Compound, Symmetry, Functional, Result, experiment
Li2SrSnS4, "I-42m, #121", HSE06 hybrid DFT, calculated minimum direct energy gap 3.65 eV, band gap = 3.1 eV (tetragonal)
MgSe2, Pnnm, r2SCAN+rVV10, phonon-renormalised electron mass (Fröhlich polaron) 0.492 m0; hole large-polaron effective mass 0.918 m0; Fröhlich αe 0.72; binding energy of the large electron polaron 26.8 meV; hole Fröhlich coupling constant α 0.97; binding energy of the large hole polaron 35.8 meV, -
PdTa2S6, C2/m, DFT (PBEsol), volumetric mass density 6.76 g/cm3; electronic DOS g(EF) 0.05 per eV per atom, -
Mn2Rh4AlSi, "P4/mmm, #123", DFT (PBE), volumetric mass density 8.83 g/cm3; signed distance to the hull of all other phases (positive above) -23 meV per atom; cohesive energy 5.48 eV per atom; electronic DOS g(EF) 0.18 per eV per atom, -
fcc Ir, "Fm-3m, #225", DFT (PBEsol), electrical resistivity at 300 K 4.4 uOhm cm, "resistivity = 5.1 μΩ cm (295 K, residual resistivity subtracted)"
K2CoF6, "Fm-3m, #225", HSE06 hybrid DFT, E_f -2.43 eV per atom, -
Bi2Si2O7, "P-1, #2", r2SCAN meta-GGA, electronic contribution to the dielectric constant from r2SCAN 3.92, -
CsAu3, P6/mmm, r2SCAN meta-GGA, lowest principal plasma energy 1.47 eV; solar absorptance of a flat surface 62 %; −Re(ε)/Im(ε) at a wavelength of 555 nm 0.00; reflectance (555 nm) 36 %; absolute reflectance anisotropy between polarizations at 555 nm 35 points, -
Li2CoCrO4, "P2/m, #10", r2SCAN+U, magnetization M 0.00 μ_B/atom, -
wurtzite BP, P63mc, DFT (PBEsol), "lowest Γ-point phonon frequency excluding acoustic modes (imaginary reported as negative) 209.8 cm-1; relative permittivity εr (electronic contribution, averaged over directions) 9.222; mean long-wavelength refractive index 3.037; linear birefringence (e-ray index minus o-ray index) 0.084", "BP (zinc-blende, F-43m): electronic permittivity = 8.2; BP (zincblende, F-43m): refractive index = 3.1 (300 K)"
VWCO, "R3m, #160", DFT (PBEsol), E_f -0.74 eV per atom, -
Hg3In4, "I-43d, #220", "a learned potential, Reuss's bound at 300 K, on a structure that the potential relaxed and DFT didn't", Reuss bulk modulus at 300 K from a machine-learning interatomic potential 38.3 GPa, -